Simulation summary

We ran r²SCAN+U on Hf1 O4 W1 [Cmmm, #65] and found that its magnetic moment is 0.00 μB per formula unit.
When C1 Ge1 Mn2 Sc2 Si1 [Cm, #8] is calculated with r2SCAN, the magnetic moment is 0.32 μB per formula unit.
We ran r²SCAN+rVV10 on Bi1 Co1 S5 Y1 [Cmme, #67] (remark: the magnetic order is undecided) and found that its magnetic moment is 0.00 μB per formula unit.
We ran r²SCAN+rVV10 on LiNbO3-type magnesium metatitanate [R3c, #161] and found that its magnetic moment is 0.00 μB per formula unit.